r²SCAN predicts that monoclinic TaNb₂W₂Mo₄ (#12) has an abs. cross section per particle volume (small sphere in water, 400–700 nm) of 11 μm²/μm³ and an abs. cross section per particle volume (small sphere in water, 700–1350 nm) of 3.9 μm²/μm³.
HISS predicts that tetragonal MgCdHg₂Te₄ (#111) has a direction-averaged hole mass m_h (harmonic mean) of 0.212 mₑ and an E_mix (ref. MgCd₃Te₄ and MgHg₃Te₄, both P4̄3m) of 1.459 meV/atom.
r2SCAN+U predicts that trigonal GaAlVF₆ (#149) has a Weiss temperature of -1.4 K.
r2SCAN+rVV10 gives Ni(100) with a cubic LaAlO₃(110) overlayer (remark: an idealized interface; this method failed its lab check) a frozen-ion A/C of the interface of -0.3 m²/F and an EOT increase with ions held fixed of -0.1 Å.